formula	space group	theory	remark	result
MgNi2B2	No. 139	r2SCAN	-	energy above the convex hull 87 meV/atom; cohesive energy Ec 4.94 eV atom⁻¹; Fermi-level density of states 0.59 per eV per atom; Sommerfeld constant without mass enhancement 6.90 mJ/(mol K²); mass per unit volume 5.54 g/cc
Mg2NiTe3	P6322	PBEsol+DMFT	not the ground state	linear specific heat coefficient γ 11.520 mJ/(mol K²)